First-principles data

Within isotropic Eliashberg theory in r2SCAN, V6C2N [P-31m] is found to have a Tc (iso. Eliashberg, r2SCAN) of 0.4 K.